Al2 Ca1 Ge2 (space group #164) | revPBE+D3(BJ) | density of electronic states g(E) within roughly 0.2 eV on either side of the Fermi level 0.115 states/eV per atom
(10-11) Al1 Cu4 surface (space group #166), 6.8 Å film | DFT-r2SCAN | density of electronic states g(E) within roughly 0.2 eV on either side of the Fermi level 0.305 states/eV per atom
CsCl-type RuAl, +1.6% uniaxial strain along [110] | DFT-r2SCAN | density of electronic states g(E) within roughly 0.2 eV on either side of the Fermi level 0.751 states/eV per atom | mean carrier speed at the Fermi energy 5.793 10⁵ m/s | orientationally averaged unscreened plasma frequency 7.965 eV | direction-averaged ρλ 5.612 10⁻¹⁶ Ω m² | strain energy 3.233 meV per atom | uniaxial stress (tension positive) 4.840 GPa
Co1 Ni1 Si4 (space group #123) | DFT-r2SCAN | density of electronic states g(E) within roughly 0.2 eV on either side of the Fermi level 0.173 states/eV per atom | orientationally averaged unscreened plasma frequency 5.811 eV | Drude plasma frequency for light polarized in the basal plane 5.958 eV | bare c-axis plasma frequency ωp,c 5.503 eV | direction-averaged ρλ 14.56 10⁻¹⁶ Ω m² | ρλ perpendicular to the c-axis 13.99 10⁻¹⁶ Ω m²
Ir1 Nb1 Pt1 Ru1 (space group #99) | DFT-PBEsol | density of electronic states g(E) within roughly 0.2 eV on either side of the Fermi level 0.731 states/eV per atom | mean carrier speed at the Fermi energy 4.030 10⁵ m/s | polycrystalline shear modulus in the Voigt-Reuss-Hill approximation 118.8 GPa | VRH-averaged elastic modulus E 312.8 GPa | elastic constant C11 529.0 GPa | elastic constant C12 128.7 GPa
Ca1 Sb2 Sn2 (space group #164) | DFT-PBE | density of electronic states g(E) within roughly 0.2 eV on either side of the Fermi level 0.531 states/eV per atom
LaAlGe (space group I41md), +3.6% biaxial strain in the (001) plane | revPBE | density of electronic states g(E) within roughly 0.2 eV on either side of the Fermi level 0.305 states/eV per atom | strain energy 18.83 meV per atom | average in-plane stress (tensile positive) 3.150 GPa
Nb2AlC MAX phase, +3.6% uniaxial strain along [0001], other dimensions held | DFT-PBEsol | density of electronic states g(E) within roughly 0.2 eV on either side of the Fermi level 0.413 states/eV per atom | strain energy 16.66 meV per atom | uniaxial stress (tension positive) 10.05 GPa